Computed values

Cd2CoO4 (No. 14) / r2SCAN+U shifted to the HSE06 gap / calculated absorption onset relative to the band gap: 0.34 eV / lowest photon energy with direct absorption coefficient α_dir ≥ 10 μm⁻¹: 2.49 eV / direct-transition absorption coefficient α(589 nm): 0.20 per μm / ideal solar cell efficiency for a 0.5 μm thick absorber with direct absorption only: 15.6 %
Y3SbO6 (No. 148) / MACE-MPA-0 (machine-learned potential) / E_form: -3.05 eV/atom
Ba8Rh3Ag (No. 166) / r2SCAN+rVV10 / strain ε of the layer when freed from the bulk: -0.5 % / layer-to-layer distance in the crystal: 7.07 Å / shortest interlayer contact: 4.54 Å
ScAgV2O7 (No. 5), neutral Va_O defect (site 1 of 4), 33-atom cell, chemical potentials of the pure elements / HSE06 (remark: doubtful: it includes the strain energy of another functional's geometry) / formation energy: 4.57 eV
GaAl2As2Sb (No. 119), at a pressure of 3 GPa / PBEsol / wavenumber of the lowest-lying optical phonon at the Brillouin zone centre (negative if imaginary): 58.38 cm^-1 / mean κ_lat (T = 300 K): 24.69 W/(m·K) / lattice thermal conductivity perpendicular to the c axis at room temperature: 27.28 W/(m·K) / average lattice thermal conductivity of the isotopically pure crystal at room temperature: 25.00 W/(m·K)
SrRuP (No. 129) / PBEsol / in-plane ρλ product: 20.30 10⁻¹⁶ Ω m² / c-axis resistivity scaling figure of merit (ρ_0λ): 24.69 10⁻¹⁶ Ω m² / Poisson's ratio ν_H in the Hill approximation: 0.201 / aggregate compressional wave velocity V_P: 4.106 km/s / S-wave velocity of the polycrystalline material: 2.511 km/s / Θ_D (elastic): 288.5 K
ZnGaPS (No. 160) / HSE06 / calculated bandgap: 1.53 eV
MnSbSe4 (No. 10), 600 K / r2SCAN+rVV10 / median phonon mean free path for heat conduction: 17 nm / κ-weighted median phonon speed: 2.1 km/s / median lifetime of the phonons responsible for heat conduction: 6.4 ps
Sr2PtO3 (No. 71) / r2SCAN / average Bader charge of Sr: 1.57 e / average Bader charge of Pt: 0.71 e / average Bader charge of O: -1.28 e
Cm2SiBr2 (P-3m1) / r2SCAN+rVV10 / total moment μ_tot: 14 μB per formula unit / magnetisation μ_0M: 1.09 T / spin polarization P at the Fermi energy: 100 %
CsNiRhCl6 (No. 162) / r2SCAN+rVV10 / net spin moment: 0.22 Bohr magnetons per atom
HgTe (P3121), temperature: 300 / Boltzmann equation in PET-MAD, on a structure that the potential relaxed and DFT didn't / average phonon linewidth-to-frequency ratio at room temperature from the Boltzmann transport equation with a machine-learned interatomic potential: 10.36 %